Formula; Symmetry; Method; Result
magnesium sulfide MgS; No. 136; SCAN; unit cell volume (Z = 4) 187.2 Å³
Na2GeO3; Cmc21; r²SCANh; conventional cell volume (Z = 4) 327.1 Å³
TbAgTe2; P-421m; r²SCAN+rVV10; unit cell volume (Z = 2) 235.4 Å³
calcium platinum silicide Ca2Pt8Si; No. 38; r²SCAN; "unit cell volume 399.3 Å³; number of atoms in the cell 22"
TiCr2CN2; P3m1; AM05; "conventional cell volume 50.55 Å³; number of atoms in the cell 6"
indium gallium aluminum nitride InGa2Al5N8; No. 111; PET-MAD-S 1.6 (machine-learned potential); "volume of the conventional unit cell 179.9 Å³; number of atoms in the cell 16; volume per atom 11.24 Å³"
1T-HfS2; -; r²SCAN+rVV10; "volume of the unit cell 67.11 Å³; number of formula units Z 1; volume per atom 22.37 Å³"
Ca4BiS2I; I4/mmm; r²SCAN; "volume of the conventional unit cell 461.2 Å³; number of formula units Z 2"
SrO2; C2/c; GGA-PBEsol; cell volume V (12 atoms) 177.2 Å³
TaSbS5; I4mm; MACE-MPA-0 (machine-learned potential); "conventional cell volume (14 atoms) 496.6 Å³; volume per atom 35.47 Å³"
Cs8HI4Br3; No. 166; r²SCAN+rVV10; unit cell volume (hexagonal axes, Z = 3) 2403 Å³
Cs2Rb2HgBi2 intermetallic; No. 166; GGA-PBEsol; unit cell volume (hexagonal axes, 21 atoms) 1112 Å³